At the r²SCAN+rVV10 level, orthorhombic LaPTe (#62) shows a calculated band gap of 0.67 eV.
According to PET-MAD-S 1.6 (machine-learned potential), monoclinic Zn2Hg2Se3Te (#8) (remark: without LO-TO splitting) has a highest zone-center phonon of 210 cm-1.
According to r²SCAN+rVV10, hafnium(10-10) with a Cr3C(001) overlayer has a work of separation of 5.61 J/m², a shortest distance across of 2.28 Å and a contact potential of 0.705 eV.
At the r²SCAN+rVV10 level, trigonal Pt2PbTe3 (#164) shows a density of 10.50 g/cm³, an energy above competing phases of -8 meV/atom, a cohesive energy of 4.20 eV/atom and a states at Fermi level of 0.45 per eV per atom.
At the HSE06 level, an Al substitutional on Sn (Al_Sn) in orthorhombic SnMg2GeN4 (#31) (remark: further charges may be stable) shows a transition level above valence band (0/-1) of 0.75 eV and a transition level below conduction band (0/-1) of 1.98 eV.
At the HSE06 level, N on O's site next to interstitial H in α-quartz SiO2 (P3221) (remark: shallow levels aren't counted) shows a highest stable charge of 1 e.
At the r²SCAN+rVV10 level, cubic Bi4Au3Sm3 (#220) shows a mean phonon frequency (Sm) of 91 cm-1, a mean phonon frequency (Au) of 86 cm-1 and a mean phonon frequency (Bi) of 89 cm-1.
According to r²SCAN, the neutral Cd self-interstitial (Cd_i) in tetragonal ordered Cd0.5Hg0.5Se (#122) (32-atom supercell) has a calculated gap between filled and empty levels of 0.000 eV.
At the r²SCAN level, Ba2CmReO6 (Fm-3m) shows a highest NQR line (O) of 0.371 MHz.
At the r²SCAN+U shifted to the HSE06 gap level, orthorhombic VBaOF4 (#29) shows a refractive index at long wavelengths of 1.75, an electronic permittivity of 3.07, a refractive index at 589 nm of 1.80, a birefringence at long wavelengths of 0.176, a birefringence at 589 nm of 0.237 and a Abbe number of 16.
According to r²SCAN, orthorhombic GaY4Se3 (#63) has a formation energy of -1.72 eV/atom.
According to r²SCAN+rVV10, tetragonal InCsCl4 (#88) has a mean Bader basin volume (Cs) of 37.4 Å³, a mean Bader basin volume (In) of 16.5 Å³ and a mean Bader basin volume (Cl) of 35.5 Å³.
At the r²SCAN+rVV10 level, Gd(NO3)3 (P21/c) shows an electrons per atom (filled shells, O 2p) of 4.4 and a band centre from the valence band top (filled shells, O 2p) of -3.00 eV.
At the r²SCAN level, tetragonal Zn2NCl (#122) shows an electron effective mass of 0.25 m_e.
According to the study of adsorption in HSE06 (starting from r²SCAN+rVV10's structures), the tetragonal AlCd2AgTe4(102) surface (#121) (remark: at this coverage) has an adsorption energy of H by HSE06 of 0.80 eV.
According to r²SCAN, orthorhombic PdZr3N (#63) has a nearest neighbours (Zr–N) of 2.27 Å and a nearest neighbours (Zr–Pd) of 2.79 Å.